When LaBi₃O₄Cl₄ [Amm2] is calculated with DFT-HSE06, the unit cell volume (24 atoms) is 465.1 Å³. We ran DFT-r2SCAN on Ta₃Ru₄Sn [Pmmm] and found that its volume of the conventional unit cell (Z = 1) is 127.0 Å³ and its volume per atom is 15.87 Å³. When PbSnSe2 [R-3m] is calculated with MACE-MPA-0 (machine-learned potential), the cell volume V (hexagonal axes) is 347.5 Å³ and the number of atoms in the cell is 12. When Nb₆ZrV₂Cr₃ [Cmmm] is calculated with DFT-r2SCAN, the volume of the unit cell (24 atoms) is 382.3 Å³ and the volume per atom is 15.93 Å³. We ran DFT-PBE on LaYTa₂O₈ [P2] and found that its unit-cell volume (12 atoms) is 160.2 Å³. We ran DFT-r2SCAN on BiAuOS [P2₁] and found that its volume of the unit cell (16 atoms) is 344.2 Å³. When NiSiGe [Pmn2₁] is calculated with OFR2, the conventional cell volume is 85.66 Å³ and the number of formula units Z is 2. We ran DFT-r2SCAN on LaPt2Zn2H [I4/mmm] and found that its unit cell volume is 208.2 Å³, its number of atoms in the cell is 12 and its volume per atom is 17.35 Å³. When ordered Cs₁.₅Rb₀.₅S [P4̄m2] is calculated with DFT-HSE06, the cell volume is 263.7 Å³ and the number of atoms in the cell is 6. We ran BLYP on sodium hexafluorohafnate (Na₂HfF₆) [P6̄2m] and found that its unit-cell volume (Z = 1) is 107.1 Å³. When BaSrZrPbO₆ [P4₂/mmc] is calculated with MACE-MPA-0 (machine-learned potential), the unit cell volume is 311.7 Å³ and the number of formula units Z is 2. We ran DFT-PBEsol on Cu₂Hg₂Ga₂TeS₅ [P1] and found that its unit cell volume is 261.1 Å³ and its number of formula units Z is 1. When CuAl₂SiO₆ [P3̄m1] is calculated with PBE+D3(BJ), the conventional cell volume is 102.2 Å³ and the number of atoms in the cell is 10. We ran DFT (LDA) on CaPbScIn [F-43m] and found that its unit cell volume (16 atoms) is 385.8 Å³. We ran DFT-r2SCAN on LaCoSi₂ [Cmcm] and found that its unit-cell volume is 286.2 Å³, its number of atoms in the cell is 16 and its volume per atom is 17.89 Å³. When GeSi3 [Pmm2] is calculated with PET-MAD-S 1.6 (machine-learned potential), the unit cell volume is 166.2 Å³ and the number of formula units Z is 2. We ran PET-OMAD-S (machine-learned potential) on ordered Hf₀.₇₅Ti₀.₂₅C [Pmmm] and found that its cell volume (8 atoms) is 93.72 Å³ and its volume per atom is 11.72 Å³. When GeSiC₂ [P6̄m2] is calculated with GFN1-xTB (tight binding) (remark: doubtful: it relaxed to a cell whose proportions differ from the given one's by over 8%), the conventional cell volume is 72.97 Å³, the number of formula units Z is 1 and the volume per atom is 18.24 Å³. When Rh₂ZnAuBi₈ [I4/mmm] is calculated with DFT-PBEsol, the volume of the unit cell (Z = 2) is 623.9 Å³. When Ga5Al3Sb2As6 [Amm2] is calculated with DFT-PBEsol, the unit cell volume (32 atoms) is 772.4 Å³. We ran r2SCAN+U on Mg₂CoFe₃O₆ [C2/m] and found that its volume of the conventional unit cell (24 atoms) is 237.1 Å³. We ran ωB97X on KYbBr3 [Pm-3m] and found that its unit-cell volume (Z = 1) is 181.6 Å³. We ran DFT-PBEsol on RaCaScSbO₆ [F4̄3m] and found that its unit-cell volume is 540.3 Å³ and its number of atoms in the cell is 40. We ran MACE-MPA-0 (machine-learned potential) on 2H-silicon carbide [P6₃mc] and found that its unit cell volume is 42.48 Å³, its number of atoms in the cell is 4 and its volume per atom is 10.62 Å³. When FeCo₂Si [Fm3̄m] is calculated with PET-OMat-S (machine-learned potential), the unit-cell volume (Z = 4) is 177.3 Å³. When PbAl₂Te₄ [I422] is calculated with revPBE, the volume of the unit cell (Z = 2) is 478.6 Å³ and the volume per atom is 34.18 Å³. We ran TPSS on KTl₂NbSe₄ [I4̄2m] and found that its cell volume V (Z = 2) is 514.3 Å³. We ran DFT-r2SCAN on Sc₂Mn₂Ga₂C [C2/m] and found that its unit cell volume is 218.0 Å³ and its number of formula units Z is 2. When Cu₃VSe₃Te [R3m] is calculated with DFT-PBEsol, the unit cell volume (hexagonal axes) is 524.1 Å³ and the number of formula units Z is 3. We ran WC on LiAg₃ [Pm3̄m] and found that its volume of the unit cell (4 atoms) is 64.33 Å³. When CsCl-type CoSi [Pm-3m] is calculated with DFT-PBEsol, the unit cell volume is 20.87 Å³, the number of atoms in the cell is 2 and the volume per atom is 10.43 Å³. We ran DFT-PBEsol on LaAuZn₂Ge [I4mm] and found that its unit cell volume is 196.1 Å³, its number of atoms in the cell is 10 and its volume per atom is 19.61 Å³.